Calculated properties

| Crystal | Space group | Theory | Remark | Total spin moment per formula unit [μB] |
|---|---|---|---|---|
| trigonal KZr₂SbSe₆ | #162 | r2SCAN | - | 0.00 |
| Pb2FeNbO6 | P4/mmm | PBE | another spin order may be lower | 3.74 |
| YCu2ScTe4 | P2/m | r²SCAN+rVV10 | - | 0.00 |
| monoclinic CoCl₂·6H₂O | #12 | r²SCAN+U+rVV10 | - | 0.00 |
| rhombohedral LiNi₃Ga₂O₈ | #166 | r2SCAN | - | 3.00 |
| trigonal Ba₂AuN | #164 | r²SCAN+rVV10 | - | 0.00 |
| monoclinic Si₂SeS₃ | #5 | r²SCANh | - | 0.00 |
| lacunar spinel AlV₄S₈ | #216 | PBE+U | - | 7.00 |
| monoclinic Pt₂SnSb₃ | #6 | r2SCAN | - | 0.00 |
| trigonal Tl₅Ag₉Se₆ | #149 | PBE | - | 0.00 |
| cubic ScHfOs₂ | #225 | r2SCAN | - | 0.00 |
| tetragonal CaMn₂Au₄ | #139 | r2SCAN | - | 0.00 |
| trigonal Sc₉Mg₃O₂ | #164 | r2SCAN | - | 0.00 |
| trigonal K₂Mo₆Se₃S₃ | #147 | r²SCAN+rVV10 | - | 0.00 |
| Cs2TcBr4Cl2 | C2/m | r²SCAN+rVV10 | - | 0.00 |
| tetragonal Mn₅PtAs₂ | #99 | r²SCAN+rVV10 | - | 3.29 |
| tetragonal LaCu₂O₄ | #88 | BLYP | doubtful: the run may have ended in a false, metastable or unconverged electronic or spin state | 0.00 |
| rhombohedral GaAlO₃ | #161 | PBE | - | 0.00 |
| tetragonal ZrMn₂Pd₉ | #123 | LDA | another spin order may be lower | 8.23 |
| Hf3Zr3RuBi2 | P-62m | r2SCAN | - | 0.00 |
| monoclinic NaSr₂GdSn₁₂O₁₆ | #6 | r2SCAN | the magnetic order is undecided | 7.00 |
| hexagonal Ni₆B₂Sn₅ | #189 | PBE | - | 0.00 |
| orthorhombic CuSiPS | #29 | r2SCAN | - | 0.00 |
| orthorhombic Cs₄SnO₄ | #70 | r2SCAN | - | 0.00 |